compound & space group & case & method & remark & result \\
\hline
Au3Ag3Al2 & P-62m & (10-10) surface, 12.5 Å film & DFT (LDA) & - & average DOS within approximately ±0.2 eV of the Fermi level 0.291 states/eV per atom \\
YCuNiGe2 & I-4m2 & - & DFT-HSE06 & - & average DOS within approximately ±0.2 eV of the Fermi level 0.287 states/eV per atom \\
Mo4Al3Pt & Fmm2 & - & rev-vdW-DF2 & - & average DOS within approximately ±0.2 eV of the Fermi level 0.560 states/eV per atom \\
BaH4Ti (11-20) surface & R-3m, rhombohedral & film thickness 8.6 Å & DFT-PBEsol & - & average DOS within approximately ±0.2 eV of the Fermi level 0.369 states/eV per atom \\
Cu5Ta & P-62m, hexagonal & +2% strain applied along the [0001] axis & DFT-PBEsol & - & average DOS within approximately ±0.2 eV of the Fermi level 0.401 states/eV per atom; strain energy 3.515 meV/atom; uniaxial stress (tension positive) 4.910 GPa \\
CMgMoNb & P-3m1, trigonal & lattice fixed to that of NbMoInC & DFT-r2SCAN & - & average DOS within approximately ±0.2 eV of the Fermi level 0.609 states/eV per atom \\
As2HfMg & - & film, in (11-20) orientation,, ~8 Å thick, indexed on the ordered crystal's axes, outermost As replaced by Bi & DFT-PBEsol & - & average DOS within approximately ±0.2 eV of the Fermi level 0.398 states/eV per atom \\
S5SnTeV2 & P3m1, trigonal & - & DFT-r2SCAN & - & average DOS within approximately ±0.2 eV of the Fermi level 0.123 states/eV per atom; spin polarization near E_F 84.71 %; highest spin moment of any atom 1.260 μB \\
ScVIr6 & P4/mmm & - & DFT-PBEsol & - & average DOS within approximately ±0.2 eV of the Fermi level 0.756 states/eV per atom \\
LaMgNiSi2 & I-4m2, tetragonal & lattice fixed to that of MgLaPdSi2 & DFT-HSE06 & - & average DOS within approximately ±0.2 eV of the Fermi level 0.226 states/eV per atom \\
AlMoNiTa (110) surface & F-43m, cubic & film thickness 10.8 Å & HISS & - & average DOS within approximately ±0.2 eV of the Fermi level 0.303 states/eV per atom \\
Cr2TiTa2C5 & R3m & - & rMS-RPBEl & - & average DOS within approximately ±0.2 eV of the Fermi level 0.337 states/eV per atom; spin polarization near E_F 29.75 %; highest spin moment of any atom 2.291 μB \\
CoFe3Ni (11-20) surface & R3m, rhombohedral & film thickness 4.9 Å & DFT-PBEsol & not the ground state & average DOS within approximately ±0.2 eV of the Fermi level 1.070 states/eV per atom; spin polarization near E_F -60.69 %; highest spin moment of any atom 2.928 μB \\
AsHfPZr & P63mc, hexagonal & - & DFT-PBEsol & - & average DOS within approximately ±0.2 eV of the Fermi level 0.237 states/eV per atom; G_H 83.64 GPa; VRH Young's modulus 209.9 GPa; elastic stiffness c11 213.6 GPa; elastic stiffness c12 95.96 GPa; elastic stiffness c13 106.1 GPa \\
Al4IrNi2Pt & Pmm2, orthorhombic & - & DFT-r2SCAN & - & average DOS within approximately ±0.2 eV of the Fermi level 0.327 states/eV per atom \\
AgY4Zn (110) surface & P4/mmm, tetragonal & film thickness 10.0 Å & DFT-PBEsol & - & average DOS within approximately ±0.2 eV of the Fermi level 1.347 states/eV per atom \\
Al3Cu4Hf & P4/mmm, tetragonal & - & DFT-HSE06 & - & average DOS within approximately ±0.2 eV of the Fermi level 0.242 states/eV per atom \\
Ag5Cr & Cmmm, orthorhombic & - & DFT-PBEsol & - & average DOS within approximately ±0.2 eV of the Fermi level 0.356 states/eV per atom; spin polarization near E_F -10.43 %; highest spin moment of any atom 3.722 μB \\
LaAgMgGa4 & P4/mmm & - & SOGGA & - & average DOS within approximately ±0.2 eV of the Fermi level 0.418 states/eV per atom \\
Au3Mg2Ti & P4/mmm, tetragonal & - & vdW-DF-C09 & - & average DOS within approximately ±0.2 eV of the Fermi level 0.527 states/eV per atom; spin polarization near E_F 14.73 %; highest spin moment of any atom 0.765 μB \\
Al5NiRu4 & C2/m, monoclinic & +1.5% strain applied along the [010] axis & DFT-PBEsol & - & average DOS within approximately ±0.2 eV of the Fermi level 0.540 states/eV per atom; strain energy 2.666 meV/atom; uniaxial stress (tension positive) 4.442 GPa \\
Co2Np & Fd-3m, cubic & - & DFT (LDA) & - & average DOS within approximately ±0.2 eV of the Fermi level 2.307 states/eV per atom \\
F6NiRu & P312, trigonal & uniaxially strained by -3% along [1-100], zero transverse strain & DFT-PBEsol & - & average DOS within approximately ±0.2 eV of the Fermi level 0.591 states/eV per atom; spin polarization near E_F -99.52 %; highest spin moment of any atom 1.692 μB; strain energy 4.729 meV/atom; uniaxial stress (tension positive) -3.815 GPa \\
Ag5Zr (110) surface & C2/m, monoclinic & film thickness 11.0 Å & DFT-PBEsol & - & average DOS within approximately ±0.2 eV of the Fermi level 0.508 states/eV per atom \\